Computed values

Calculations on Rb2Al2P2S9 (Pmn21) with r2SCAN+rVV10 yield an energy separation between the two highest valence bands of 0.00 eV.
With SOGGA, we obtain for WRuO₄ (No. 109) a formation energy from the elements of -1.63 eV/atom.
Calculations on the GaN–Hf₀.₈Sr₀.₂O₁.₁N₀.₄₇ interface with DFT-r2SCAN (remark: a learned potential made the glass) yield a gate dielectric density of 8.216 g/cm3 and a high-frequency dielectric constant of the insulator of 4.522.
With DFT-r2SCAN, we obtain for PtPd₃Ni₂ (No. 12) an atomic volume of 13.8 Å^3/atom.
With DFT-r2SCAN, we obtain for Zn₅Cu₃ (No. 65) a Cu 3d partial density of states at the Fermi level per eV per Cu atom of 0.056 and a Zn 3d partial density of states at the Fermi level per eV per Zn atom of 0.005.
With HSE06+SOC, we obtain for In₄RhCa (No. 51) a σ_cc/τ at zero doping and T = 300 K of 250 ×10¹⁸ per Ω m s, a σ_cc/τ at zero doping and T = 600 K of 240 ×10¹⁸ per Ω m s and a σ_cc/τ at zero doping and T = 900 K of 240 ×10¹⁸ per Ω m s.
With r2SCAN+rVV10 with HSE06 band edges, we obtain for a samarium dopant on a calcium site in BiCa₂F (No. 14) (atomic position 4e: 0.36, 0.51, 0.22) (remark: 4f levels left out) a charge-state transition level (+/0) referenced to the VBM of 1.44 eV and a donor ionization energy (+/0) of 0.12 eV.
Calculations on Chevrel-phase Mo₃Se₄ with DFT-r2SCAN yield an ε_2 at 3 eV excluding the intraband (Drude) term of 12 and an ε_2 at 5 eV excluding the intraband (Drude) term of 12.
With HSE06+SOC, we obtain for CB electrons in ZrGeTe (No. 129) a Seebeck coefficient S at T = 600 K and doping concentration 1e+21 cm⁻³ of 3 μV/K.
Calculations on the D03 Fe₃Si(110)/orthorhombic Sb₂Se₃(100) interface with r2SCAN+rVV10 (remark: this method failed a lab check: work of separation) yield an ideal work of separation (W_sep) of 1.79 J/m^2.
With HSE06+D3(BJ), we obtain for NbHf₃Se₈ (No. 187) a theoretical E_gap of 0.00 eV.
Calculations on TlK₂Br₃ (No. 71) with HSE06+BSE yield an E_b (lowest direct exciton) of 0.927 eV, a lowest optically allowed excitonic transition energy of 3.564 eV and a n_BSE(589 nm) of 2.141.
Calculations on InBa₂Sb₂ (No. 36) with r2SCAN+rVV10 yield a resistivity–mean free path product along the worst axis of 143 ×10⁻¹⁶ Ω m².
With r2SCAN with HSE06's shift, we obtain for non-crystalline SiO₂-doped ZrO₂ (21 mol% SiO₂) (remark: a learned potential made the glass) a theoretical Tauc gap energy E_T of 5.33 eV and a RI at 633 nm of 2.062.
With DFT-r2SCAN, we obtain for Pt₂Zr₂Sr (No. 139) an ε′(633 nm) of 3.9 and an imaginary permittivity ε″ at 633 nm of 13.
With DFT-HSE06, we obtain for InK₂TlCl₄ (No. 10) a theoretical E_gap of 3.97 eV.